Calculated properties

With r2SCAN meta-GGA, we obtain for Sc4AsTe3 (Cmmm) a theoretical density of 5.44 g cm⁻³, a decomposition energy ΔEd (compound minus competing phases) of 49 meV atom⁻¹, a cohesive energy of 4.62 eV per atom and a DOS at EF of 0.54 per eV per atom.
Calculations on ZnSnF6 (R-3, No. 148) (for T = 600 K) with r2SCAN meta-GGA yield a size of cubic forces relative to harmonic forces in per cent for classical thermal motion of 27, a four-phonon percentage of the total scattering rate of heat-carrying phonons of 21 and a percentage contribution of tunneling to thermal conductivity of 20.
With r²SCAN+SOC, we obtain for Ni9Pt2Cu (P4/mmm, No. 123) a m_orb(Cu) for M ∥ c of 0.005 μ_B and an orbital magnetic moment of copper with spins along the a axis of 0.004 μ_B.
With r2SCAN meta-GGA, we obtain for a (010)-oriented surface of ZrSi2O6 (C2/c, No. 15) (remark: perhaps lowered by a distortion) a surface energy σ of 1.49 J/m^2.
Calculations on SrSbAs (P21/m) with r²SCAN+rVV10 yield a theoretical energy gap including spin-orbit interaction of 0.00 eV.
With r2SCAN meta-GGA, we obtain for a (0001)-oriented surface of ordered Ga0.5Al0.5O (R-3m, No. 166) (remark: may be polar) a surface energy σ of 1.87 J/m^2.
With r2SCAN meta-GGA, we obtain for CaAu3Ga4 (P4/mmm, No. 123) a L* of 84, a color coordinate a* of 1, a CIELAB yellow-blue coordinate b* of 0.00 and a C* (CIELAB color) of 1.
Calculations on a (101)-oriented surface of NiAu (P4/nmm, No. 129) (10.4 Å thick film) with r2SCAN meta-GGA yield a work function of 4.81 eV.